1. MnCrAsO6 [#102]: r2SCAN+U S_vib at 50 K 1.8 J/(mol K), S_vib at 100 K 16.2 J/(mol K), S_vib at 200 K 65.7 J/(mol K), S_vib at 298 K 117.9 J/(mol K), S_vib at 600 K 243.9 J/(mol K), S_vib at 1000 K 350.1 J/(mol K)
2. CaMo2O4 [#59]: r2SCAN+U isochoric heat capacity CV at T = 50 K 16.8 J/(mol K), isochoric heat capacity CV at T = 100 K 51.1 J/(mol K), isochoric heat capacity CV at T = 200 K 107.8 J/(mol K), isochoric heat capacity CV at T = 298 K 136.5 J/(mol K), isochoric heat capacity CV at T = 600 K 163.8 J/(mol K), isochoric heat capacity CV at T = 1000 K 170.8 J/(mol K)
3. Mo2N [I41/amd], +0.8% uniaxial strain along [110]: PBEsol+DMFT γ 6.264 mJ/(mol K²)
4. Ti2F3Br3 [Amm2]: PBEsol+DMFT γ 20.920 mJ/(mol K²)
5. Ba3Co10O17 [R-3m]: r2SCAN+U S_vib at 50 K 36 J/(mol K), S_vib at 100 K 132 J/(mol K), S_vib at 200 K 366 J/(mol K), S_vib at 298 K 576 J/(mol K), S_vib at 600 K 1029 J/(mol K), S_vib at 1000 K 1395 J/(mol K)
6. Ca2Pd6ZnB [#166]: r2SCAN energy above the ground-state hull 91 meV/atom, cohesive energy Ec 4.23 eV atom⁻¹, DOS(EF) 0.27 per eV per atom, Sommerfeld parameter γ from the bare DOS at EF 6.3 mJ/(mol K²), density ρ 7.48 g/cm³
7. tetragonal Fe2B [#140], double counting: fixed, bands: pbesol, kelvin: 600: PBEsol+DMFT at 600 K with a fixed double counting, paramagnetic energy gap from paramagnetic DMFT 0.0 eV, DMFT mass enhancement 2.52, Sommerfeld coefficient γ per formula unit from DMFT 45.8 mJ/(mol K²), maximum persistent local moment μ_loc (one Cartesian component, paramagnetic DMFT) 1.09 μ_B, largest unscreened (instantaneous) local moment along one axis within DMFT 2.03 μ_B [expt.: Fe2B (I4/mcm): band gap = 0 eV (a metal, no gap), Sommerfeld coefficient = 10.641 mJ/(mol K²)]
8. GdThPd2 [Amm2]: r2SCAN energy above the ground-state hull 0.0 meV/atom, cohesive energy Ec 5.36 eV atom⁻¹, DOS(EF) 0.72 per eV per atom, Sommerfeld parameter γ from the bare DOS at EF 6.84 mJ/(mol K²), density ρ 10.55 g/cm³, formation energy with SOC -0.831 eV atom⁻¹